Simulation summary

ScNi$_4$Ir (space group F$\bar{4}$3m) | r²SCAN | states at the Fermi level per eV per atom of its element (Sc 3d): 0.39 | states at the Fermi level per eV per atom of its element (Ni 3d): 1.14 | states at the Fermi level per eV per atom of its element (Ir 5d): 1.25
Ba2ZnS2F2 (space group P-4m2) | r²SCAN | mean Bader charge (Ba): 1.60 e | mean Bader charge (Zn): 0.88 e | mean Bader charge (S): -1.19 e | mean Bader charge (F): -0.85 e